Calculated properties

Task: estimate the r2SCAN+rVV10 result for francisite-type BiCu3IO8Se2 (absolute temperature 300 K).
Answer: cutoff frequency for 50% of the phonon heat transport 39 cm-1 and cutoff frequency for 90% of the phonon heat transport 207 cm-1

Task: estimate the r2SCAN result for perovskite calcium stannate (absolute temperature 600 K).
Answer: cutoff frequency for 50% of the phonon heat transport 77 cm-1 and cutoff frequency for 90% of the phonon heat transport 333 cm-1

Q: What does r2SCAN+rVV10 give for barium thioaluminate in P4/nbm, #125 (absolute temperature 300 K)?
A: The cutoff frequency for 50% of the phonon heat transport is 110 cm-1 and the cutoff frequency for 90% of the phonon heat transport is 255 cm-1.

Q: What does r2SCAN give for AgO6SbW in P-31c, #163 (absolute temperature 600 K)?
A: The cutoff frequency for 50% of the phonon heat transport is 57 cm-1 and the cutoff frequency for 90% of the phonon heat transport is 270 cm-1.

Q: What does r2SCAN give for face-centered cubic rhodium metal (absolute temperature 300 K)?
A: The cutoff frequency for 50% of the phonon heat transport is 146 cm-1 and the cutoff frequency for 90% of the phonon heat transport is 187 cm-1.

Q: What does r2SCAN give for BBa2FN2 in Pnma, #62 (absolute temperature 300 K)?
A: The cutoff frequency for 90% of the phonon heat transport is 99 cm-1.

Task: estimate the r2SCAN+rVV10 result for Be2CuGaTe4 in I-42m, #121 (absolute temperature 300 K).
Answer: cutoff frequency for 50% of the phonon heat transport 48 cm-1 and cutoff frequency for 90% of the phonon heat transport 92 cm-1

Task: estimate the r2SCAN+U result for CrV2MoO6 in R3 (at 300 K).
Answer: cutoff frequency for 50% of the phonon heat transport 88 cm-1 and cutoff frequency for 90% of the phonon heat transport 212 cm-1

Q: What does r2SCAN+rVV10 give for AsIn4Sb3 in P-43m, #215 (absolute temperature 300 K)?
A: The cutoff frequency for 50% of the phonon heat transport is 29 cm-1 and the cutoff frequency for 90% of the phonon heat transport is 69 cm-1.

Q: What does r2SCAN give for FGdNaO12P3Sr3 in P-3, #147 (absolute temperature 600 K)?
A: The cutoff frequency for 50% of the phonon heat transport is 49 cm-1 and the cutoff frequency for 90% of the phonon heat transport is 168 cm-1.

Q: What does r2SCAN give for BaH2O14P4Si in P-1, #2 (absolute temperature 300 K)?
A: The cutoff frequency for 50% of the phonon heat transport is 77 cm-1 and the cutoff frequency for 90% of the phonon heat transport is 456 cm-1.

Task: estimate the r2SCAN+U result for double perovskite bismuth iron chromium oxide (absolute temperature 300 K).
Answer: cutoff frequency for 50% of the phonon heat transport 43 cm-1 and cutoff frequency for 90% of the phonon heat transport 154 cm-1

Q: What does r2SCAN give for scheelite-type BiF4Li (absolute temperature 300 K)?
A: The cutoff frequency for 50% of the phonon heat transport is 34 cm-1 and the cutoff frequency for 90% of the phonon heat transport is 191 cm-1.

Task: estimate the r2SCAN result for B5F3O7Pb in Cmc21, #36 (absolute temperature 300 K).
Answer: cutoff frequency for 90% of the phonon heat transport 599 cm-1

Q: What does r2SCAN+U give for BNbNi2O6 in Pnma, #62 (absolute temperature 300 K)?
A: The cutoff frequency for 50% of the phonon heat transport is 80 cm-1 and the cutoff frequency for 90% of the phonon heat transport is 156 cm-1.

Q: What does r2SCAN+rVV10 give for Ag2SnTe2S in Cmc21 (at 300 K)?
A: The cutoff frequency for 50% of the phonon heat transport is 17 cm-1 and the cutoff frequency for 90% of the phonon heat transport is 72 cm-1.

Q: What does r2SCAN give for B2MgO6Si in R-3, #148 (absolute temperature 600 K)?
A: The cutoff frequency for 50% of the phonon heat transport is 167 cm-1 and the cutoff frequency for 90% of the phonon heat transport is 404 cm-1.

Task: estimate the r2SCAN+U result for CoP2O6 in C2/c (at 300 K).
Answer: cutoff frequency for 50% of the phonon heat transport 57 cm-1

Task: estimate the r2SCAN+rVV10 result for Cs3LaY2S6 in C2/m (at 600 K).
Answer: cutoff frequency for 50% of the phonon heat transport 39 cm-1 and cutoff frequency for 90% of the phonon heat transport 125 cm-1

Task: estimate the r2SCAN result for CaCu3Ga2O12Sb2 in Pn-3, #201 (absolute temperature 600 K).
Answer: cutoff frequency for 50% of the phonon heat transport 77 cm-1 and cutoff frequency for 90% of the phonon heat transport 188 cm-1

Task: estimate the r2SCAN result for zeta-V2O5 in C2/m (at 300 K).
Answer: cutoff frequency for 50% of the phonon heat transport 67 cm-1 and cutoff frequency for 90% of the phonon heat transport 342 cm-1

Task: estimate the r2SCAN+U result for Ca2MnO6Rh in P21/m, #11 (absolute temperature 600 K).
Answer: cutoff frequency for 50% of the phonon heat transport 86 cm-1 and cutoff frequency for 90% of the phonon heat transport 227 cm-1

Q: What does r2SCAN+rVV10 give for CuFO2 in C2221, #20 (absolute temperature 600 K)?
A: The cutoff frequency for 50% of the phonon heat transport is 81 cm-1 and the cutoff frequency for 90% of the phonon heat transport is 211 cm-1.

Q: What does r2SCAN+U give for congolite (iron chlorine boracite) (absolute temperature 300 K)?
A: The cutoff frequency for 50% of the phonon heat transport is 71 cm-1 and the cutoff frequency for 90% of the phonon heat transport is 221 cm-1.